First-principles data

r²SCAN + spin-orbit coupling predicts that anti-Ruddlesden-Popper Ba4Bi2O (remark: The undoped crystal's own electrons and holes change the coefficient by 10 μV/K or more up to 10¹⁸ per cm³ at 600 K and up to 10¹⁹ at 900 K, and the second set's often at heavier doping and lower temperature too. Those values hang on the gap, and on giving electrons and holes the same relaxation time. r2SCAN usually makes a gap too narrow. HSE06 gives these bands a gap of 0.48 eV) has a undoped carriers of each sign (300 K) of 3.5e+15 per cm³, a undoped carriers of each sign (600 K) of 3.9e+17 per cm³ and a undoped carriers of each sign (900 K) of 2.9e+18 per cm³.

r2SCAN gives a neutral S vacancy in Cd3ZnS4 in P-43m (S-rich) a unrelaxed formation energy of 3.86 eV and a change of net moment of 0.0 μB.

r2SCAN gives La1 Si1 in Cmcm an electrons per atom (filled shells, La 5d) of 2.2, a band centre from the Fermi level (filled shells, La 5d) of -1.94 eV, an electrons per atom (filled shells, La 4f) of 0.1, a band centre from the Fermi level (filled shells, La 4f) of -1.56 eV, an electrons per atom (filled shells, Si 3p) of 2.8 and a band centre from the Fermi level (filled shells, Si 3p) of -2.55 eV.

r2SCAN predicts that Cr1 Pt2 in I4/mmm (remark: metallic, and in good metals electrons carry most of the heat) has a bulk over shear modulus of 2.04, a longitudinal sound speed of 4.67 km/s, a transverse sound speed of 2.54 km/s, a mean sound speed of 2.84 km/s, a Debye temperature of 346 K and a minimum lattice thermal conductivity of 0.91 W/(m K).

PBEsol predicts that a cesium dopant on a barium site (Cs_{Ba}) in 2H-BaNiO3 in P63/mmc (1 in 6) has a calculated widest gap near the Fermi level of 1.048 eV and a calculated gap between filled and empty levels of 0.000 eV.

r2SCAN gives La3 Pt4 Zn4 in Immm a field gradient Vzz (Zn) of -2.30 ×10²¹ V/m², a field gradient's asymmetry (Zn) of 0.40, a quadrupole coupling size (Zn) of 6.78 MHz and a highest NQR line (Zn) of 1.97 MHz.

r²SCAN+U predicts that F11 K3 Li2 Ti2 in Immm has a density of 2.83 g/cm³ and an energy above competing phases of 34 meV/atom.

r2SCAN gives Al3 Ca3 Pt1 in C2/m an elastic constant (C11) of 77.3 GPa, an elastic constant (C12) of 33.3 GPa, an elastic constant (C13) of 33.5 GPa, an elastic constant (C22) of 53.9 GPa, an elastic constant (C23) of 44.0 GPa and an elastic constant (C33) of 94.2 GPa.

r²SCAN+rVV10 predicts that Cs4Ge3Br10 in I4/mmm has a mean Bader charge (Cs) of 0.86 e, a mean Bader charge (Ge) of 0.99 e and a mean Bader charge (Br) of -0.64 e.

r²SCAN+rVV10 gives Se1 Tl2 in P-3m1 a volume of 31.5 Å³ per atom.

r2SCAN gives Ag5 Cl2 S4 Sb1 in Amm2 a nearest neighbours (Sb–S) of 2.37 Å, a nearest neighbours (Ag–S) of 2.53 Å and a nearest neighbours (Ag–Cl) of 2.64 Å.

r2SCAN gives Pd3 Pt1 Zn4 in Pmmm an interband ε2 (0.5 eV) of 71, an interband ε2 (0.75 eV) of 20, an interband ε2 (1 eV) of 12, an interband ε2 (1.25 eV) of 9.9, an interband ε2 (1.5 eV) of 9.1 and an interband ε2 (2 eV) of 9.5.

r2SCAN gives Ba2 Cu1 N1 Ni1 in P4/mmm a volume of 23.1 Å³ per atom.

PBEsol gives Ag2 As1 O8 P1 Sr2 in Amm2 a lowest optical phonon at the zone centre (negative if imaginary) of 35.95 cm⁻¹, a mean electronic relative permittivity of 3.671 and a long-wavelength refractive index (mean over directions) of 1.916.

r²SCAN+rVV10 predicts that an iron (110) coating on tantalum pentoxide (100) has a spacing of 1.67 Å.

r²SCAN+U gives ZnFe5O8 in I-4m2 an energy above hull of 8 meV/atom and a density of 5.16 g/cm³.

r2SCAN predicts that Ba2 O16 Zr7 in R-3 has a shear modulus of 86.3 GPa, a Young's modulus of 224 GPa, a Poisson ratio of 0.30, a density of 5.89 g/cm³, a hydrostatic bulk modulus of 186 GPa and a universal anisotropy index of 0.19.

r²SCAN+U+rVV10 predicts that Ag1 Cl5 Fe1 Na1 in C2/c has a formation energy of -1.13 eV per atom.

HSE06 predicts that Au2 Zn3(100) in Fdd2 (9.2 Å film) has a calculated band gap of 0.00 eV.

r2SCAN gives HfZr4C5 in R-3m a bulk modulus of 233 GPa.

r²SCAN + spin-orbit coupling predicts that As1 Ba2 Mg1 Sb1 in Cmc21 (remark: The undoped crystal's own electrons and holes change the coefficient by 10 μV/K or more up to 10¹⁸ per cm³ at 900 K, and the second set's often at heavier doping and lower temperature too. Those values hang on the gap, and on giving electrons and holes the same relaxation time. r2SCAN usually makes a gap too narrow. HSE06 gives these bands a gap of 1.24 eV) has a undoped Seebeck coefficient (a, 600 K) of -386 μV/K and a undoped Seebeck coefficient (a, 900 K) of -331 μV/K.

r2SCAN gives Al6 Dy2 Pt1 Si4 in R-3m a bulk modulus of 93 GPa.

a dielectric-dependent hybrid + spin-orbit coupling predicts that the β-(AlxGa1−x)2O3 (x = 0.125)/β-AlInxGa1−xO3 (x = 0.25) heterojunction, (010) orientation, at the in-plane lattice constant of β-Ga2O3 (remark: this method failed a lab check: barrier for holes) has a hole barrier from the first layer into the second of 0.132 eV.

r2SCAN gives Ge1 Mn3 Ta2 in P63/mmc a states at Fermi level with spin-orbit coupling of 0.77 per eV per atom.